Task: estimate the PET-OMat-S (machine-learned potential) result for Lu3FeSb [Pm-3m].
Answer: unit cell volume 125.0 Å³ and number of formula units Z 1

Q: What does DFT (PBEsol) give for Ba2 Co1 Ga1 [R3m, #160]?
A: The volume of the unit cell (hexagonal axes, Z = 3) is 397.7 Å³.

Task: estimate the DFT (PBEsol) result for La5 Sb6 Sc1 [C2/m, #12].
Answer: cell volume (24 atoms) 769.5 Å³

Task: estimate the PET-OMat-S (machine-learned potential) result for Cd2 Ti3 [R-3m, #166].
Answer: unit cell volume (hexagonal axes) 283.3 Å³ and number of atoms in the cell 15

Task: estimate the MACE-MPA-0 (machine-learned potential) result for FeB (iron monoboride) [Pnma, #62].
Answer: volume of the unit cell 62.46 Å³, number of atoms in the cell 8 and volume per atom 7.807 Å³

Q: What does DFT (PBEsol) give for chalcopyrite AgInSe2 [I-42d]?
A: The cell volume is 436.9 Å³, the number of formula units Z is 4 and the volume per atom is 27.30 Å³.

Q: What does r2SCAN meta-GGA give for Cu1 Ga2 Zr1 [P4/nmm, #129]?
A: The volume of the conventional unit cell is 132.2 Å³, the number of formula units Z is 2 and the volume per atom is 16.53 Å³.

Q: What does r2SCAN meta-GGA give for Li2 S2 Si1 Te2 Zn1 [C2, #5]?
A: The unit cell volume is 375.0 Å³ and the number of atoms in the cell is 16.